r2SCAN+rVV10 gives K2AmCl8 in C2/m a volume of the conventional unit cell (Z = 2) of 691.9 Å³.
r2SCAN+D3(BJ) predicts that Ir8Mg in I4/mmm, #139 has a volume of the conventional unit cell (18 atoms) of 255.7 Å³.
r2SCAN meta-GGA gives Pb2V3O9 in P-3m1 a volume of the conventional unit cell (Z = 1) of 163.4 Å³.
MACE-MPA-0 (machine-learned potential) predicts that ordered PtSi1.5Ge0.5 in Pm, #6 has a volume of the conventional unit cell of 100.5 Å³, a number of atoms in the cell of 6 and a volume per atom of 16.75 Å³.
DFT-LDA predicts that Cd2ZnF2Br4 in Pmmm, #47 has a volume of the conventional unit cell of 493.9 Å³ and a number of formula units Z of 2.
rVV10 gives β-anhydrous magnesium chloride in P-3m1, #164 a volume of the conventional unit cell (3 atoms) of 67.00 Å³.
DFT (PBE) gives Ni4PdCo2 in R-3m, #166 a volume of the conventional unit cell (hexagonal axes, 21 atoms) of 244.9 Å³ and a volume per atom of 11.66 Å³.
r2SCAN meta-GGA gives Nb6SiSb in Pm-3, #200 a volume of the conventional unit cell (8 atoms) of 140.3 Å³.
DFT (PBEsol) gives MgCd3Se2Te2 in Amm2 a volume of the conventional unit cell (16 atoms) of 490.9 Å³ and a volume per atom of 30.68 Å³.
DFT (PBEsol) predicts that In2Cu2AuNi in P3m1, #156 has a volume of the conventional unit cell of 89.91 Å³, a number of formula units Z of 1 and a volume per atom of 14.98 Å³.
DFT (PBEsol) gives L12 FePd3 a volume of the conventional unit cell (4 atoms) of 56.27 Å³ and a volume per atom of 14.07 Å³.
r2SCAN meta-GGA gives Fe2BaSe4 in I4/m, #87 a volume of the conventional unit cell (14 atoms) of 365.3 Å³.
r2SCAN+rVV10 gives AuAlO2 in R-3m a volume of the conventional unit cell (hexagonal axes, 12 atoms) of 132.4 Å³ and a volume per atom of 11.03 Å³.
BLYP gives InPt2Cd in Pmm2, #25 (remark: doubtful) a volume of the conventional unit cell of 77.09 Å³ and a number of atoms in the cell of 4.
DFT (PBEsol) gives Ti2WAu in Ama2 a volume of the conventional unit cell of 253.5 Å³ and a number of atoms in the cell of 16.
DFT (PBEsol) predicts that InAuNi in P3m1, #156 has a volume of the conventional unit cell (Z = 4) of 195.3 Å³ and a volume per atom of 16.28 Å³.
r2SCAN meta-GGA predicts that Cu2RhIr in P3m1, #156 has a volume of the conventional unit cell of 51.93 Å³ and a number of formula units Z of 1.
PET-OMAD-S (machine-learned potential) predicts that Ge3Si6C in R3m, #160 has a volume of the conventional unit cell (hexagonal axes, Z = 3) of 559.4 Å³.
r2SCAN+rVV10 predicts that Ba2Au2P in C2/m has a volume of the conventional unit cell (Z = 4) of 581.8 Å³.
rVV10 gives cubic Laves phase Mo2Zr a volume of the conventional unit cell (Z = 8) of 450.0 Å³.
SevenNet-l3i5 (machine-learned potential) gives ordered In0.5Ga0.5VO4 in C2/m, #12 a volume of the conventional unit cell of 317.4 Å³ and a number of atoms in the cell of 24.
r2SCAN meta-GGA gives V2AlLaO8 in P-3m1, #164 a volume of the conventional unit cell (12 atoms) of 163.1 Å³.
DFT-LDA predicts that HgZnCd2Mg2Te6 in C2, #5 has a volume of the conventional unit cell of 760.1 Å³ and a number of atoms in the cell of 24.
PET-OMAD-S (machine-learned potential) predicts that AuPd2Ba in R-3m, #166 has a volume of the conventional unit cell (hexagonal axes, Z = 3) of 288.1 Å³.